Simulation summary

crystal	space group	functional	conventional cell volume (Z = 2) [Å³]
Ni6Co3Cu2Al	Immm, orthorhombic	GGA-PBEsol	256.9